DFT results

La1 Ni1 Rh1 Sb1 Sn1 [P4/nmm] was studied in r2SCAN, where its Drude plasma frequency equals 3.45 eV, its vF,rms equals 3.69 ×10⁵ m/s, its λ × ρ0 equals 16.7 ×10⁻¹⁶ Ω m², its lowest Drude plasma frequency equals 3.03 eV, its ωp,max equals 3.64 eV and its resistivity–mean free path product along the best axis equals 15.2 ×10⁻¹⁶ Ω m².
Ti3 W1 [Fm-3m] was studied in r2SCAN, where its F_vib(50 K) equals 28 meV per atom, its F_vib(100 K) equals 23 meV per atom, its F_vib(200 K) equals 1 meV per atom, its F_vib(298 K) equals -31 meV per atom, its F_vib(600 K) equals -174 meV per atom and its F_vib(1000 K) equals -423 meV per atom.
Within r2SCAN+rVV10, Se1 Te1 W1 [P-3m1] (T/K = 300) is found to have a κL along a of 38 W/(m K), a b-axis lattice thermal conductivity of 38 W/(m K) and a c-axis phonon thermal conductivity kph of 1.2 W/(m K).
Within r2SCAN with the coupling to phonons, Al4 Si1 [I4/m] is found to have a γ (r2SCAN, with SOC correction if any) of 7.71 mJ/(mol K²).
Mg on Cu's site in Cu2ZnSiSe4 [Pmn21] was studied in r2SCAN with HSE06 band edges, where its transition level ε(+/0) measured from the VBM equals 1.66 eV and its transition level ε(+/0) measured down from the CBM equals 0.02 eV.
Within r2SCAN+rVV10, Sn2PtS6 [P-3m1] (remark: without LO-TO splitting) is found to have a highest Γ-point phonon frequency of 369 cm⁻¹.
Within r2SCAN+rVV10 with HSE06 band edges, the Tb_Cd defect in Cd1 Ga4 Sb4 Se1 [R3m] (in the growth environment that most promotes this defect) is found to have an E_form at the VBM (q = +1) of 1.44 eV and an E_form at the VBM (q = 0) of 2.23 eV.
Within PBEsol, MoCr3Al2C2 [P3m1] (+1% biaxial strain in the (10-10) plane, other dimensions held) is found to have a mean density of states in a window of roughly ±0.2 eV centred on EF of 0.787 states/eV per atom, a strain energy Es of 3.527 meV per atom and a ⟨σ∥⟩ (tension positive) of 4.721 GPa.
Al7 Rh1 [P4/mmm] was studied in PET-OMAD-S (machine-learned potential), where its frequency of the lowest Γ-point optical mode (negative values denote imaginary frequencies) equals -28.22 cm⁻¹.
As1 Ge1 H1 K2 [P2_1/m] was studied in mBEEF, where its calculated direct band gap equals 0.902 eV.
Within r2SCAN, Ba9Ge4O [I4/m] (at 300 K) is found to have a 50% thermal conductivity accumulation frequency at 100 nm grain size of 26 cm⁻¹ and a 90% thermal conductivity accumulation frequency at 100 nm grain size of 98 cm⁻¹.
Within r2SCAN, 9R sodium is found to have a bare Drude plasma energy of 6.10 eV, a position of the lowest plasmon resonance of 5.97 eV, a plasmonic FOM (−Re ε/Im ε) at 633 nm of 14, a total solar absorptance of an opaque surface of 4 %, a visible light transmittance of a 10 nm film of 81 % and a spectral extent of optical hyperbolicity of 0.00 eV. When Na (bcc, Im-3m) is measured, the plasma energy is 5.71 eV (optical).